DFT results

Task: estimate the PET-OMat-S (machine-learned potential) result for cubic MoCo$_{2}$Al in Fm$\bar{3}$m.
Answer: unit-cell volume 203.8 Å³ and number of atoms in the cell 16

Q: What does r²SCAN give for tetragonal V$_{2}$Ni$_{9}$Si in P4/mmm?
A: The unit cell volume (Z = 1) is 129.0 Å³.

Task: estimate the LDA result for cinnabar CdTe.
Answer: volume of the conventional unit cell (6 atoms) 179.3 Å³ and volume per atom 29.89 Å³

Q: What does r²SCAN+D3(BJ) give for orthorhombic Ag$_{2}$SiTeSe$_{2}$ in Imm2?
A: The conventional cell volume is 314.5 Å³ and the number of formula units Z is 2.

Task: estimate the MS-B86bl result for Ag4SrAs2 in R-3m.
Answer: volume of the unit cell (hexagonal axes) 441.4 Å³, number of formula units Z 3 and volume per atom 21.02 Å³

Q: What does r²SCAN give for YCo2Ga3 in Cmcm?
A: The unit cell volume is 374.9 Å³ and the number of atoms in the cell is 24.

Task: estimate the rVV10 result for trigonal BiSeCl in P3m1.
Answer: unit cell volume 90.46 Å³, number of formula units Z 1 and volume per atom 30.15 Å³

Task: estimate the r²SCAN result for tetragonal Tl$_{4}$H$_{3}$F in I4/mmm.
Answer: unit cell volume 319.7 Å³, number of atoms in the cell 16 and volume per atom 19.98 Å³